When Ni3AgCuIn3 (Pmm2, No. 25) is calculated with r2SCAN, the volume of the unit cell (Z = 1) is 126.0 Å³ and the volume per atom is 15.76 Å³.

When CaMg14Nb (P-6m2, No. 187) is calculated with LDA, the volume of the unit cell is 347.7 Å³ and the number of formula units Z is 1.

When LuPt (Pm-3m, No. 221) is calculated with r2SCAN, the volume of the unit cell is 39.46 Å³ and the number of atoms in the cell is 2.

We ran r2SCAN on anti-CdI2-type dititanium monoxide and found that its volume of the unit cell is 36.30 Å³ and its number of atoms in the cell is 3.

We ran PBE on BaSr2Sn3O9 (P-3m1, No. 164) and found that its volume of the unit cell (15 atoms) is 212.0 Å³ and its volume per atom is 14.13 Å³.

When LiCaBN2 (I-4m2, No. 119) is calculated with r²SCAN+rVV10, the volume of the unit cell (Z = 2) is 161.1 Å³.

We ran SevenNet-0 (machine-learned potential) on Co3NiB2 (Fmm2) and found that its volume of the unit cell is 208.5 Å³ and its number of atoms in the cell is 24.

We ran r²SCANh on Lu2MgTiO6 (P21/c, No. 14) and found that its volume of the unit cell is 217.6 Å³ and its number of formula units Z is 2.

When Au4AgSn (C2/m, No. 12) is calculated with r2SCAN, the volume of the unit cell (12 atoms) is 221.1 Å³.

We ran PBE on Mg2Li3NiIn2 (P-4m2, No. 115) and found that its volume of the unit cell (8 atoms) is 138.6 Å³.

When BaBe2N2 (I4/mcm, No. 140) is calculated with r²SCAN+rVV10, the volume of the unit cell is 266.2 Å³ and the number of atoms in the cell is 20.

When Cu6InSn (P-6m2) is calculated with PBEsol, the volume of the unit cell is 109.9 Å³, the number of atoms in the cell is 8 and the volume per atom is 13.74 Å³.

When ZnIn2Cl4 (C2/m, No. 12) is calculated with r²SCAN+rVV10, the volume of the unit cell (Z = 2) is 352.2 Å³.

When IrGa (P63/mmc) is calculated with rMS-RPBEl, the volume of the unit cell (4 atoms) is 62.65 Å³.

We ran r2SCAN on beta-tridymite SiO2 (P63/mmc) and found that its volume of the unit cell (12 atoms) is 202.8 Å³.

We ran r2SCAN on NbGaF3 (Pm-3m, No. 221) and found that its volume of the unit cell is 76.21 Å³ and its number of atoms in the cell is 5.

When NiRh2Zn3 (P4/mmm) is calculated with PBEsol, the volume of the unit cell is 75.57 Å³ and the number of formula units Z is 1.

We ran rVV10 on rubidium hexachlorozirconate (R-3, No. 148) and found that its volume of the unit cell (hexagonal axes, Z = 3) is 766.3 Å³ and its volume per atom is 28.38 Å³.

When Bi3ScSe6 (P21/m, No. 11) is calculated with r²SCAN+rVV10, the volume of the unit cell (Z = 2) is 547.2 Å³.

When Cr3W (C2/m, No. 12) is calculated with PBEsol (remark: doubtful: it relaxed to a cell whose proportions differ from the given one's by over 8%), the volume of the unit cell (8 atoms) is 99.13 Å³.

We ran vdW-DF3-opt1 on Hf3ZrN4 (Cmmm, No. 65) and found that its volume of the unit cell is 185.5 Å³ and its number of atoms in the cell is 16.

We ran LDA+U on CaMnSe2O8 (C2/m, No. 12) and found that its volume of the unit cell is 315.9 Å³ and its number of atoms in the cell is 24.

We ran LDA on Ge2Bi2Se2Te3 (Cm, No. 8) and found that its volume of the unit cell is 522.0 Å³, its number of atoms in the cell is 18 and its volume per atom is 29.00 Å³.

When TiNbCoRu (Imma, No. 74) is calculated with MACE-MPA-0 (machine-learned potential), the volume of the unit cell (Z = 4) is 235.1 Å³.

When SnC4Si (P3m1, No. 156) is calculated with MACE-MPA-0 (machine-learned potential), the volume of the unit cell (12 atoms) is 123.9 Å³.

We ran LDA on Ni3Ag3Sn2 (Pmm2) and found that its volume of the unit cell is 118.3 Å³, its number of formula units Z is 1 and its volume per atom is 14.79 Å³.

When MnTiIrO6 (Pc, No. 7) is calculated with r²SCAN+U, the volume of the unit cell is 732.2 Å³ and the number of atoms in the cell is 72.

When MgY2Se4 (P-6m2, No. 187) is calculated with PET-OMat-S (machine-learned potential), the volume of the unit cell (Z = 1) is 227.8 Å³ and the volume per atom is 32.55 Å³.

We ran HSEsol+SOC on Zr4TaC5 (I4/m, No. 87) and found that its volume of the unit cell is 244.9 Å³ and its number of formula units Z is 2.

When lead monosulfide (P63/mmc, No. 194) is calculated with vdW-DF-cx, the volume of the unit cell (4 atoms) is 126.7 Å³ and the volume per atom is 31.66 Å³.

We ran r2SCAN on Mg2Co3Pd3C2 (P-4m2) (remark: doubtful: a missing or small moment may come from starting with too little spin, or none) and found that its volume of the unit cell (10 atoms) is 123.1 Å³ and its volume per atom is 12.31 Å³.

We ran PBEsol on NbCu (P63/mmc, No. 194) and found that its volume of the unit cell (4 atoms) is 63.78 Å³.